compound  symmetry  functional  result
U2SbN2  I4/mmm  r2SCAN  unit cell volume 188.2 Å³; number of atoms in the cell 10
PtCuAl2  Cmme  r²SCAN+rVV10  unit cell volume 218.2 Å³; number of formula units Z 4
SrZnGe  P63/mmc  r2SCAN  unit cell volume 146.6 Å³; number of formula units Z 2
MnSO4  Cmcm  vdW-DF3-opt2  unit cell volume 287.3 Å³; number of atoms in the cell 24; volume per atom 11.97 Å³
ScHfC2  R-3m  PBEsol  unit cell volume (hexagonal axes, 12 atoms) 147.9 Å³
K2Li2HfSe4  C2/m  HSE06  unit cell volume 438.4 Å³; number of formula units Z 2
antiperovskite Ti3TlN  -  PBE  unit cell volume 74.65 Å³; number of atoms in the cell 5
MnNi4  I4/m  PBEsol  unit cell volume (10 atoms) 107.7 Å³; volume per atom 10.77 Å³